Task: estimate the DFT-LDA result for ScNbCo4 [F-43m].
Answer: cell volume (24 atoms) 290.2 Å³ and volume per atom 12.09 Å³

Q: What does HSE give for monoclinic Ba2BiTaO6?
A: The cell volume (20 atoms) is 313.7 Å³ and the volume per atom is 15.68 Å³.

Q: What does PET-OMat-S (machine-learned potential) give for CaWO4 (calcium tungsten oxide) [I41/a]?
A: The cell volume (24 atoms) is 325.7 Å³ and the volume per atom is 13.57 Å³.

Q: What does r²SCAN give for PdAs2 (palladium diarsenide) [Pa-3]?
A: The cell volume is 218.9 Å³ and the number of atoms in the cell is 12.

Q: What does GGA-PBEsol give for Ca3Zn5Ru2O12 [R32]?
A: The cell volume (hexagonal axes, 66 atoms) is 766.5 Å³.

Q: What does r²SCAN give for Tl2CuAsO4 [P21]?
A: The cell volume (16 atoms) is 282.9 Å³.

Task: estimate the r²SCAN result for L21 Co2NbSn.
Answer: cell volume (16 atoms) 233.8 Å³

Task: estimate the GGA-PBEsol result for Sr2ZrSnO6 [Fm-3m].
Answer: cell volume 548.1 Å³, number of formula units Z 4 and volume per atom 13.70 Å³

Q: What does GGA-PBEsol give for CaScS2 [P4/mmm]?
A: The cell volume (4 atoms) is 77.19 Å³.

Task: estimate the r²SCAN result for Ba12La8Ti8TaNb7O60 [P3m1].
Answer: cell volume 1289 Å³ and number of formula units Z 1

Q: What does HSE06+D3 give for C2H6Mg [P21/c]?
A: The cell volume is 298.9 Å³, the number of formula units Z is 4 and the volume per atom is 8.302 Å³.

Task: estimate the r2SCAN+U+rVV10 result for AgCu2CoF8 [C2].
Answer: cell volume (24 atoms) 285.1 Å³ and volume per atom 11.88 Å³

Q: What does GGA-PBE give for HfAlCN [P3m1]?
A: The cell volume (Z = 1) is 45.17 Å³.

Q: What does r2SCAN+rVV10 give for Rb2Mg3Te4 [Ibam]?
A: The cell volume is 1278 Å³, the number of formula units Z is 4 and the volume per atom is 35.50 Å³.

Task: estimate the CHGNet 0.3.0 (machine-learned potential) result for Rb2AsAgCl6 [Fm-3m].
Answer: cell volume (40 atoms) 1145 Å³ and volume per atom 28.63 Å³

Q: What does TM give for La2ScSnN [P4/mmm]?
A: The cell volume is 117.9 Å³ and the number of formula units Z is 1.